Simulation summary

r²SCAN predicts that NaPd3Tl4Pb (P6/mmm) has a volume of the unit cell (9 atoms) of 220.7 Å³. r2SCAN+D4 predicts that InGaSSe (P3m1) has a unit cell volume of 204.2 Å³ and a number of atoms in the cell of 8. PET-OMAD-S (machine-learned potential) predicts that tellurium trioxide (R-3c) has a cell volume V (hexagonal axes, Z = 6) of 293.5 Å³ and a volume per atom of 12.23 Å³. r2SCAN+D3(BJ) gives BS (Fmm2) a volume of the conventional unit cell (Z = 8) of 218.8 Å³ and a volume per atom of 13.67 Å³. SevenNet-0 (machine-learned potential) predicts that BaSrHf2O6 (Amm2) has a cell volume V of 290.2 Å³ and a number of formula units Z of 2. r²SCAN predicts that BeGeAsP (Cc) has a unit cell volume of 297.9 Å³, a number of formula units Z of 4 and a volume per atom of 18.62 Å³. r²SCAN predicts that Ti2Nb3C (C2) has a unit cell volume of 2239 Å³, a number of formula units Z of 24 and a volume per atom of 15.55 Å³. PET-MAD-S 1.6 (machine-learned potential) predicts that lutetium fluoride (P-3m1) has a volume of the unit cell of 54.90 Å³ and a number of atoms in the cell of 4. SevenNet-0+D3(BJ) (machine-learned potential) predicts that Ca2ZnO3 (P-3m1) has a volume of the conventional unit cell (Z = 1) of 73.75 Å³. GGA-PBEsol gives Ni2PdSe4 (Cmmm) a volume of the unit cell (14 atoms) of 239.9 Å³ and a volume per atom of 17.14 Å³. GGA-PBE gives BaCdOSe (Pm) a volume of the conventional unit cell (16 atoms) of 399.9 Å³. r²SCAN predicts that Zr4Ge2CN (P-3m1) has a unit-cell volume of 129.6 Å³ and a number of formula units Z of 1. PET-OMat-S (machine-learned potential) predicts that La3FeC3 (Cmcm) has a unit cell volume (28 atoms) of 518.0 Å³. r²SCAN predicts that Sr2RuCuZn6 (C2/m) has a unit cell volume of 410.6 Å³ and a number of atoms in the cell of 20. GGA-PBEsol gives CaInCuS3 (Cmcm) a volume of the unit cell (Z = 4) of 458.2 Å³. r²SCAN predicts that RbLiZnSe2 (I-4m2) has a cell volume V (Z = 2) of 243.9 Å³. GGA-PBEsol predicts that aluminum fluoride (Pm-3m) has a unit cell volume of 46.97 Å³ and a number of atoms in the cell of 4. r2SCAN+rVV10 predicts that WMoSe2S2 (P-6m2) has a unit-cell volume (6 atoms) of 116.3 Å³. r2SCAN+rVV10 gives AgCdGaTe3 (C222) a volume of the conventional unit cell (24 atoms) of 758.4 Å³. SevenNet-l3i5 (machine-learned potential) predicts that InAlGa2O6 (Cm) has a volume of the unit cell of 235.2 Å³ and a number of formula units Z of 2. r²SCAN predicts that ZrGaSn (I4/mmm) has a unit cell volume of 255.8 Å³, a number of atoms in the cell of 12 and a volume per atom of 21.32 Å³. HSE predicts that TiSi2O6 (P43212) has a unit cell volume of 555.5 Å³, a number of formula units Z of 4 and a volume per atom of 15.43 Å³. r²SCAN predicts that RbCrO2 (R-3m) has a unit-cell volume (hexagonal axes, 12 atoms) of 155.6 Å³. r²SCAN predicts that eta-Nb3Ni2Si has a volume of the conventional unit cell (Z = 16) of 1387 Å³.